At the r2SCAN meta-GGA level, Na2TaBiO6 in R3 (+1.6% biaxial strain in the (10-10) plane, other dimensions held) shows a softest optical mode frequency at q = 0 (negative if unstable) of 71.14 cm^-1, a relative permittivity εr (electronic contribution, averaged over directions) of 5.327 and a directionally averaged long-wavelength refractive index of 2.308.

According to r2SCAN+D3(BJ), PoSe2 in C2/m (remark: doubtful) has a CBM effective mass of 0.18 m0.

At the r2SCAN+rVV10 level, melt-quenched amorphous Si0.93Al0.07OxNy (N/(N+O) = 0.91) (remark: a learned potential made the glass) shows an electronic dielectric constant of 4.01 and a static dielectric constant κ of 8.44.

At the r2SCAN meta-GGA level, Au4Zn3Ga in I4/mmm shows a Fermi-level density of states g(EF) in the presence of SOC of 0.22 per eV per atom.

At the HSE06 hybrid DFT level, K2PbCl8 in C2/m shows a computed band gap of 2.79 eV.

At the HSE06 + spin-orbit coupling level, Ga2Te2Se in Cc shows a Seebeck coefficient along the maximum-conductivity direction at zero doping and T = 900 K of -600 μV/K, a Seebeck coefficient S of the undoped material at 900 K along the axis of second-highest conductivity of -307 μV/K and an undoped Seebeck coefficient along the third-best conducting direction at 900 K of 251 μV/K.

According to r2SCAN+rVV10, SrBe(PO4)F in Cc has a crystal density of 3.87 g/cm^3, a decomposition energy (negative if stable) of 21 meV/atom and an E_coh of 5.88 eV atom⁻¹.

According to r2SCAN meta-GGA, Ba3Sn2 in P43212 has a net spin moment of 0.00 μB/atom.

According to r2SCAN meta-GGA, ScRhPtCu in F-43m has an ωp of 4.75 eV, a vF,rms of 4.97 ×10⁵ m/s and a product of resistivity and mean free path of 11.9 ×10⁻¹⁶ Ω m².

At the r2SCAN+rVV10 level, NaMgNpCl6 in P-31c shows a cell volume per atom of 26.0 Å^3/atom.

According to r2SCAN+rVV10, a fcc Pt(100)/hexagonal MoN(10-10) stack has a W_sep of 4.13 J m-2, a shortest film–substrate distance of 1.95 Å and a Φ(Pt) − Φ(MoN) of 1.40 eV.

At the r2SCAN + spin-orbit coupling level, p-type transport in LuCuS2 in P3m1 shows a thermopower S with 1e+18 carriers/cm³ at 300 K of 520 μV/K, a thermopower S with 1e+19 carriers/cm³ at 300 K of 324 μV/K, a thermopower S with 1e+20 carriers/cm³ at 300 K of 153 μV/K and a thermopower S with 1e+21 carriers/cm³ at 300 K of 67 μV/K.